First-principles data

When Nb2Al3Pt3 (space group Pmmn) is calculated with BEEF-vdW, the cell volume V is 256.7 Å³ and the number of formula units Z is 2. We ran r²SCAN on monoclinic Mg₂Cu₃F₈ (space group P2/m, monoclinic) and found that its unit cell volume is 157.2 Å³, its number of formula units Z is 1 and its volume per atom is 12.09 Å³. We ran GGA-PBEsol on tetragonal AgPdCaSi₂ (space group I4̄m2, tetragonal) and found that its unit cell volume is 177.5 Å³ and its number of formula units Z is 2. When cubic CuLi₂Ge (space group F4̄3m, cubic) is calculated with PET-MAD-S 1.6 (machine-learned potential), the volume of the conventional unit cell is 205.6 Å³ and the number of formula units Z is 4. When orthorhombic Ni₅Pt₆Co (space group Immm, orthorhombic) is calculated with PET-OMat-S (machine-learned potential), the cell volume (Z = 2) is 320.2 Å³. When rhombohedral Ir₃RuGeSi₃ (space group R3, rhombohedral) is calculated with DFT-LDA, the conventional cell volume (hexagonal axes) is 318.6 Å³ and the number of formula units Z is 3. We ran r²SCAN on tetragonal Al₂BeCaB (space group I4mm, tetragonal) and found that its conventional cell volume (10 atoms) is 147.0 Å³. We ran HSE on tetragonal NbCrBa₂S₄O₂ (space group I4/mmm, tetragonal) (remark: not the ground state) and found that its unit cell volume (Z = 2) is 385.7 Å³. We ran GGA-PBEsol on BaGa2GeSe6 (space group P1) and found that its cell volume V is 522.6 Å³ and its number of formula units Z is 2. We ran HSE on rhombohedral Al₃RuNb₂ (space group R3̄m, rhombohedral) and found that its unit cell volume (hexagonal axes) is 276.4 Å³, its number of atoms in the cell is 18 and its volume per atom is 15.36 Å³. When Na6Ti2O7 (space group P2/c) is calculated with r²SCAN, the conventional cell volume (Z = 2) is 421.2 Å³. When FeCSi (space group C2/m) is calculated with GGA-PBEsol (remark: not the ground state), the unit-cell volume is 113.1 Å³ and the number of formula units Z is 4.